r2SCAN gives SrPtNi (space group Imma, No. 74) an average volume per atom of 18 Å³/atom.

r2SCAN+rVV10 predicts that C2H4N2O2 (space group P21/c) has a theoretical energy band gap of 2.4 eV.

r2SCAN+rVV10 shifted to the HSE06 gap gives CsAgTe (space group P-6m2, No. 187) a theoretical E_onset − E_g of 0.13 eV, an E_onset (direct absorption, α = 10/μm) of 2.24 eV, a direct optical absorption coefficient α at λ = 589 nm of 8.3 per μm and an ideal solar cell efficiency η (thickness L = 0.5 μm, direct absorption) of 28.3 %.

r2SCAN predicts that La3Pt4Ge2 (space group C2/m, No. 12) has a ⟨q_Bader⟩(La) of 1.68 e, a ⟨q_Bader⟩(Pt) of -1.17 e and a ⟨q_Bader⟩(Ge) of -0.19 e.

r2SCAN predicts that Y2Ni3RhAs4 (space group P-4m2, No. 115) has a R at λ = 450 nm of 47 %, a R at λ = 550 nm of 51 %, a R at λ = 633 nm of 52 % and a R at λ = 650 nm of 52 %.

PBEsol predicts that ScSnO (space group P4/nmm) has a mass density of 5.83 g/cm^3, an E_hull (compound itself excluded from the hull) of 77 meV per atom and a Fermi-level density of states of 0.26 per eV per atom.

r2SCAN with HSE06 band edges gives interstitial H in V2WO8 (space group Cm) (remark: further charges may be stable) a spectral width of the emission at T = 300 K (h⁺ capture, initial q = 0) of 0.54 eV.

r2SCAN predicts that SrCa2Ge4 (space group Immm, No. 71) has a theoretical energy band gap of 0.0 eV.

PBEsol predicts that RuGe2 (space group C2/m) has a Debye temperature from elastic constants of 445.7 K.

r2SCAN predicts that LiTlSiO4 (space group Pnma, No. 62) has a magnetic moment of 0.0 μ_B/atom.

r2SCAN predicts that BaPdO2 (space group Cmcm, No. 63) (remark: has imaginary modes; without LO-TO splitting) has a maximum zone-center phonon frequency (no LO-TO splitting) of 536 cm^-1.

r2SCAN predicts that Sr2Ca2Ni3C5 (space group C2/m) has a density of states at the Fermi level of 0.19 per eV per atom.

r2SCAN0 gives C6H18Cr2N12 (space group R-3) (+1.6% uniaxial strain along [1-100]) a theoretical energy band gap of 6.1 eV.

r2SCAN predicts that In2Al3N4As (space group R3m) has a lowest Γ-point phonon frequency excluding acoustic modes (imaginary reported as negative) of 17.04 cm^-1.

r2SCAN gives cubic perovskite barium ruthenate (space group Pm-3m, No. 221) an avg. spin mag. moment per Ru (own + induced) of 2.18 Bohr magnetons.

r2SCAN predicts that AuSb2Se (space group Pmmm, No. 47) has an Au 5d PDOS at E_F (states/eV/Au atom) of 0.11, a Sb 5s PDOS at E_F (states/eV/Sb atom) of 0.028, a Sb 5p PDOS at E_F (states/eV/Sb atom) of 0.53 and a Se 4p PDOS at E_F (states/eV/Se atom) of 0.16.